Simulation summary

ScAlN2 (Pna2_1) by DFT (PBE) -> volume of the conventional unit cell 197.7 Å³, number of formula units Z 4
BaSnTeO6 (P-31c) by DFT (r2SCAN) -> volume of the conventional unit cell 286.7 Å³, number of atoms in the cell 18, volume per atom 15.93 Å³
Cd (Fm-3m) by DFT (PBEsol) -> volume of the conventional unit cell 84.05 Å³, number of atoms in the cell 4
ordered GaTe0.5S0.5 (P-3m1) by rVV10 -> volume of the conventional unit cell (8 atoms) 215.4 Å³
Sc4GaS2 (Cmcm) by DFT (r2SCAN) -> volume of the conventional unit cell 548.5 Å³, number of atoms in the cell 28
MoWS4 (P-3m1) by rev-vdW-DF2 -> volume of the conventional unit cell 215.5 Å³, number of formula units Z 2
ScNbO4 (Cmcm) by DFT (r2SCAN) -> volume of the conventional unit cell (24 atoms) 340.1 Å³
Mn2CuGaN (P4/mmm) by PET-OMat-S (machine-learned potential) (remark: not the ground state) -> volume of the conventional unit cell (5 atoms) 56.83 Å³
ScHf2ZrC4 (R-3m) by DFT (r2SCAN) -> volume of the conventional unit cell (hexagonal axes) 305.0 Å³, number of atoms in the cell 24, volume per atom 12.71 Å³
Co3Ag2PdSb6 (R-3) by hybrid DFT (HSE06) -> volume of the conventional unit cell (hexagonal axes, 36 atoms) 695.7 Å³, volume per atom 19.32 Å³
Mg2SnGeN4 (Pc) by SevenNet-0 (machine-learned potential) -> volume of the conventional unit cell (16 atoms) 211.3 Å³
Fe4Pt4Ni3Pd (P1) by DFT (PBE) -> volume of the conventional unit cell 161.3 Å³, number of formula units Z 1
Rb3TiCl6 (R-3) by PET-OMat-S (machine-learned potential) -> volume of the conventional unit cell (hexagonal axes) 1003 Å³, number of formula units Z 3, volume per atom 33.44 Å³
PdPtB (Pmn2_1) by DFT (r2SCAN) -> volume of the conventional unit cell (6 atoms) 77.70 Å³
Pb2RuSnO6 (Pmm2) by MACE-MPA-0 (machine-learned potential) -> volume of the conventional unit cell 137.0 Å³, number of atoms in the cell 10, volume per atom 13.70 Å³
Bi2IrO5 (C2/c) by DFT (r2SCAN) -> volume of the conventional unit cell 432.0 Å³, number of formula units Z 4
siderite (iron carbonate) by RPBE -> volume of the conventional unit cell (hexagonal axes, 30 atoms) 315.0 Å³, volume per atom 10.50 Å³
LaIn2AlSe6 (C2/c) by r2SCAN+rVV10 -> volume of the conventional unit cell (40 atoms) 1132 Å³
C5H4Cl2OS2 (C2/c) by r2SCAN+D3(BJ)-ATM -> volume of the conventional unit cell (56 atoms) 802.0 Å³
Mn4F15 (C2) by r2SCAN+rVV10 -> volume of the conventional unit cell 445.7 Å³, number of atoms in the cell 38
sulvanite Cu3VS4 by DFT (r2SCAN) -> volume of the conventional unit cell (Z = 1) 155.4 Å³, volume per atom 19.43 Å³
Si3Sn (C2/m) by GFN1-xTB (tight binding) -> volume of the conventional unit cell 384.7 Å³, number of formula units Z 4
Zr2NbWC4 (P-1) by SevenNet-l3i5 (machine-learned potential) -> volume of the conventional unit cell 95.75 Å³, number of atoms in the cell 8
CsLiS (P-6m2) by DFT (PBEsol) -> volume of the conventional unit cell (Z = 1) 79.62 Å³
Ta2NbW2V4 (C2/m) by DFT (r2SCAN) -> volume of the conventional unit cell 279.3 Å³, number of atoms in the cell 18, volume per atom 15.52 Å³
Y4Se3STe2 (C2) by DFT (PBEsol) -> volume of the conventional unit cell 608.5 Å³, number of formula units Z 2
BaPbBr4 (P-1) by r2SCAN+rVV10 -> volume of the conventional unit cell 228.6 Å³, number of atoms in the cell 6, volume per atom 38.10 Å³
InGaSTe (P1) by rVV10 -> volume of the conventional unit cell 114.8 Å³, number of formula units Z 1, volume per atom 28.69 Å³
HfIrGa (Pnma) by DFT (r2SCAN) -> volume of the conventional unit cell 203.3 Å³, number of atoms in the cell 12
Ge2Sb4SeTe7 (Cm) by rVV10 -> volume of the conventional unit cell (28 atoms) 898.5 Å³
AgIr7 (P4/mmm) by r2SCAN+SOC -> volume of the conventional unit cell 116.8 Å³, number of formula units Z 1
Rh2Co3Ni (C2/m) by DFT (PBEsol) -> volume of the conventional unit cell (Z = 2) 139.7 Å³